{"formula": "LiMnZrS4", "sg": "Imma", "xc": "DFT (PBEsol)", "remark": "another spin order may be lower", "net moment [μB/formula unit]": 3.74}